First-principles data

| formula | symmetry | theory | result |
|---|---|---|---|
| Cu$_{2}$CdGeTe$_{4}$ | No. 121 | MS1 | unit cell volume 451.9 Å³; number of formula units Z 2; volume per atom 28.24 Å³ |
| CsCl-type RbI | - | r2SCAN | cell volume V (2 atoms) 86.98 Å³ |
| La2Pt3 | Cmce | r2SCAN | unit cell volume (20 atoms) 453.8 Å³ |
| Ba$_{7}$Co$_{2}$O$_{10}$ | No. 64 | r2SCAN | unit cell volume (Z = 4) 1373 Å³; volume per atom 18.07 Å³ |